DFT results

Task: estimate the r2SCAN+rVV10 result for Ba2YGaS5 [P-1, #2].
Answer: elastic constant (C24) -0.4 GPa, elastic constant (C25) -1.7 GPa, elastic constant (C26) 3.5 GPa, elastic constant (C34) 0.5 GPa, elastic constant (C35) -3.6 GPa and elastic constant (C36) 3.5 GPa

Task: estimate the r2SCAN result for Ni8SiP2 [Immm, #71].
Answer: elastic constant (C11) 318 GPa, elastic constant (C12) 168 GPa, elastic constant (C13) 192 GPa, elastic constant (C22) 303 GPa, elastic constant (C23) 164 GPa and elastic constant (C33) 270 GPa